First-principles data

NaTlFe2Br8 [C2/m]
functional: r2SCAN+U+rVV10
distance to the next valence band of its spin: 0.01 eV

C6H8O4Zn [P-1]
functional: HSE
computed layer band gap: 6.45 eV

shandite Pb2Ni3S2
functional: r²SCAN
plasma frequency: 2.07 eV
rms Fermi velocity: 2.38 ×10⁵ m/s
resistivity times mean free path: 34.4 ×10⁻¹⁶ Ω m²
lowest plasma frequency: 1.93 eV
highest plasma frequency: 2.13 eV
resistivity times mean free path along best axis: 31.7 ×10⁻¹⁶ Ω m²

Pd6MgAs4 [P-6m2]
functional: r²SCAN
states at the Fermi level per eV per atom of its element (Pd 4d): 0.34
states at the Fermi level per eV per atom of its element (As 4s): 0.078
states at the Fermi level per eV per atom of its element (As 4p): 0.47